Simulation summary

derived from AMSET without the carriers' screening of phonons (r2SCAN's bands fitted to HSE06's, with spin-orbit coupling), and from the phonons' Boltzmann equation (r2SCAN) gives Cd1 Mg1 Se2 (space group P-4m2) a figure of merit zT at 900 K and optimal electron doping, with κ_l scaled from its 300 K value of 0.166.

derived from AMSET without the carriers' screening of phonons (r2SCAN's bands fitted to HSE06's, with spin-orbit coupling), and from the phonons' Boltzmann equation (r2SCAN) gives BaSe2S (space group P21) (temperature: 300) a figure of merit zT at 900 K and optimal electron doping, with κ_l scaled from its 300 K value of 0.764.